Calculated properties

Formula, Space group, Method, Remark, Result
half-Heusler ScNiSb, -, DFT-r2SCAN, -, volume of the conventional unit cell (Z = 4) 225.3 Å³; volume per atom 18.77 Å³
PtAl7F24, #12, DFT-r2SCAN, -, volume of the conventional unit cell (64 atoms) 758.4 Å³
AgCuI2, #122, r²SCAN+rVV10, -, volume of the conventional unit cell 485.8 Å³; number of atoms in the cell 16
Cu2FeF9, P-3m1, r²SCAN+U, -, volume of the conventional unit cell (12 atoms) 160.1 Å³; volume per atom 13.34 Å³
Ti2GeC, #166, SevenNet-0 (machine-learned potential), -, "volume of the conventional unit cell (hexagonal axes, 12 atoms) 162.8 Å³"
ordered SnS0.5Se1.5, #8, rVV10, -, volume of the conventional unit cell (24 atoms) 628.9 Å³
ZnBi2SnO6, #146, MACE-MPA-0 (machine-learned potential), -, "volume of the conventional unit cell (hexagonal axes, 30 atoms) 420.6 Å³; volume per atom 14.02 Å³"
CaSiO3, #63, DFT-r2SCAN, -, volume of the conventional unit cell 792.6 Å³; number of formula units Z 12
PdGe, #216, PET-OMAD-S (machine-learned potential), -, volume of the conventional unit cell 170.4 Å³; number of atoms in the cell 8
ordered Mg1.75Zn0.25Sn, #215, SevenNet-0 (machine-learned potential), -, volume of the conventional unit cell (12 atoms) 311.0 Å³
alpha-W2C, P-3m1, revTPSS, -, volume of the conventional unit cell (3 atoms) 36.91 Å³; volume per atom 12.30 Å³
periclase (MgO), -, "MACE-MPA-0 (a learned potential that was trained on PBE), at its own relaxed structure and not DFT's", -, volume of the conventional unit cell 77.12 Å³; number of atoms in the cell 8
ordered Pd3AuZn1.5Cd0.5, #107, TM, -, volume of the conventional unit cell (24 atoms) 359.2 Å³
ScTiCu, #65, DFT-r2SCAN, doubtful, volume of the conventional unit cell 207.2 Å³; number of formula units Z 4
TaCuAl, #74, MACE-MPA-0 (machine-learned potential), -, volume of the conventional unit cell (Z = 4) 173.3 Å³
InSb2Se4Br, #12, HSE06+D3, -, volume of the conventional unit cell 834.2 Å³; number of formula units Z 4
CSi7, #121, DFT-PBEsol, -, volume of the conventional unit cell (16 atoms) 274.0 Å³
Ca3Pt7Ga2, #166, DFT-r2SCAN, -, "volume of the conventional unit cell (hexagonal axes, 36 atoms) 658.8 Å³; volume per atom 18.30 Å³"
Zr8TiTa3Pd32Al14, #35, DFT-r2SCAN, -, volume of the conventional unit cell 1835 Å³; number of atoms in the cell 116
V64Al31SnC32, #187, DFT-r2SCAN, -, volume of the conventional unit cell (Z = 1) 1518 Å³; volume per atom 11.86 Å³
SmPt2Zn2, P4/mmm, DFT-r2SCAN, -, volume of the conventional unit cell (5 atoms) 95.82 Å³
Al3BPAsSb2, #38, PBEsol+D3(BJ)-ATM, -, volume of the conventional unit cell (16 atoms) 350.8 Å³; volume per atom 21.93 Å³
ordered Cu2Sn0.5Si0.5S3, #8, optB86b-vdW, -, volume of the conventional unit cell 452.6 Å³; number of atoms in the cell 24
ordered Mg0.25Zn0.75O, #38, MACE-MPA-0 (machine-learned potential), -, volume of the conventional unit cell 206.8 Å³; number of atoms in the cell 16